{"formula": "ZrNbAs", "sg": "Pmmn, no. 59", "xc": "DFT-r2SCAN", "Drude plasma frequency [eV]": 3.78, "Fermi-surface rms average of vF [×10⁵ m/s]": 4.39, "resistivity–mean free path product (ρλ) [×10⁻¹⁶ Ω m²]": 16.2, "min. plasma freq. [eV]": 3.29, "maximum plasma frequency [eV]": 4.07, "ρ × λ (best axis) [×10⁻¹⁶ Ω m²]": 14.1}
{"formula": "Ti₃Rh₂IrGa₃", "sg": "P6̄2m, no. 189", "xc": "DFT-r2SCAN", "Drude plasma frequency [eV]": 2.67, "Fermi-surface rms average of vF [×10⁵ m/s]": 3.28, "resistivity–mean free path product (ρλ) [×10⁻¹⁶ Ω m²]": 23.4, "min. plasma freq. [eV]": 1.81, "maximum plasma frequency [eV]": 3.84, "ρ × λ (best axis) [×10⁻¹⁶ Ω m²]": 11.3}
{"formula": "ScPdAuGa", "sg": "F-43m", "xc": "DFT-r2SCAN", "Drude plasma frequency [eV]": 5.82, "Fermi-surface rms average of vF [×10⁵ m/s]": 6.82, "resistivity–mean free path product (ρλ) [×10⁻¹⁶ Ω m²]": 10.3}
{"formula": "BaPd₃Zn₂", "sg": "P6/mmm, no. 191", "xc": "DFT-r2SCAN", "Drude plasma frequency [eV]": 4.85, "Fermi-surface rms average of vF [×10⁵ m/s]": 7.82, "resistivity–mean free path product (ρλ) [×10⁻¹⁶ Ω m²]": 17.1, "min. plasma freq. [eV]": 3.46, "maximum plasma frequency [eV]": 6.83, "ρ × λ (best axis) [×10⁻¹⁶ Ω m²]": 9.54}